First-principles data

* Zr₃AsTe₃ in P2₁/m, monoclinic: r2SCAN volume of the conventional unit cell (Z = 2) 369.6 Å³
* La4O4S3 in Amm2: r²SCAN+rVV10 conventional cell volume 436.3 Å³, number of atoms in the cell 22